Compound & Symmetry & Case & Method & Heat of formation [eV/atom] \\
\hline
ZrInTbS$_{5}$ & Pnma, orthorhombic & no spin & r2SCAN+rVV10 & -1.58 \\
La2NiZrO6 & P21/c & - & r2SCAN+U & -3.32 \\